Computed values

Task: estimate the rVV10 result for CdSiS3 in R-3.
Answer: reciprocal of the direction-averaged inverse hole effective mass 0.674 m_0, polycrystalline shear modulus in the Voigt-Reuss-Hill approximation 18.35 GPa, Hill-averaged Young's modulus 50.79 GPa, C11 143.6 GPa and C12 70.48 GPa

Task: estimate the r2SCAN result for HfCu2Te3 in #44.
Answer: reciprocal of the direction-averaged inverse hole effective mass 0.453 m_0